## HgZn2Se3 (Cc)
r²SCAN+rVV10 results
energy separation between the two highest valence bands: 0.00 eV

## monoclinic KLiV2O6 (C2/c)
r²SCAN results
energy separation between the two highest valence bands: 0.00 eV

## cubic Fr2NaTlF6 (Fm-3m)
r²SCAN results
energy separation between the two highest valence bands: 0.00 eV

## orthorhombic LaScO2Se (Cmcm)
r²SCAN results
energy separation between the two highest valence bands: 0.00 eV

## Y3InS6 (Cmc21)
r²SCAN results
energy separation between the two highest valence bands: 0.19 eV

## triclinic Cu2WO4 (P-1)
r²SCAN results
energy separation between the two highest valence bands: 0.06 eV

## monoclinic SrGa2P2 (P2/m)
r²SCAN results
energy separation between the two highest valence bands: 0.44 eV

## trigonal RbInThBr6 (P-31c)
r²SCAN+rVV10 results
energy separation between the two highest valence bands: 0.00 eV

## monoclinic Ca2(SO4)(OH)2 (C2/c)
r²SCAN results
energy separation between the two highest valence bands: 0.00 eV

## monoclinic Ba2Cd2As3 (C2/m)
r²SCAN+rVV10 results
energy separation between the two highest valence bands: 0.39 eV

## rhombohedral Tl2SrSe2 (R-3m)
r²SCAN+rVV10 results
energy separation between the two highest valence bands: 1.26 eV

## orthorhombic Ra4Te3Se (Cmmm)
r²SCAN+rVV10 results
energy separation between the two highest valence bands: 0.00 eV

## C3H3NO2S2 (P21/c)
r²SCAN+rVV10 results
energy separation between the two highest valence bands: 0.00 eV

## tetragonal K2MgSnPo4 (I-42m)
r²SCAN+rVV10 results
energy separation between the two highest valence bands: 0.00 eV

## NaPm(SO4)2 (P21/m)
r²SCAN results
energy separation between the two highest valence bands: 0.00 eV

## rhombohedral NaSbTeS (R3m)
r²SCAN+rVV10 results
energy separation between the two highest valence bands: 0.60 eV

## monoclinic AgBiSnS3 (P21/m)
r²SCAN+rVV10 results
energy separation between the two highest valence bands: 0.31 eV

## triclinic C26H16N8O4 (P-1)
r²SCAN+rVV10 results
energy separation between the two highest valence bands: 0.00 eV

## rhombohedral AuScS2 (R-3m)
r²SCAN results
energy separation between the two highest valence bands: 0.00 eV

## orthorhombic Ba2OSe (Pnma)
r²SCAN+rVV10 results
energy separation between the two highest valence bands: 0.00 eV

## monoclinic Cs3PaSn2S6 (C2/m)
r²SCAN+rVV10 results
energy separation between the two highest valence bands: 0.65 eV

## SeO2 (P41212)
r²SCAN results
energy separation between the two highest valence bands: 0.47 eV

## monoclinic K2SiSeS2 (C2/m)
r²SCAN+rVV10 results
energy separation between the two highest valence bands: 0.17 eV

## hexagonal CsIF2 (P63/mmc)
r²SCAN results
energy separation between the two highest valence bands: 0.00 eV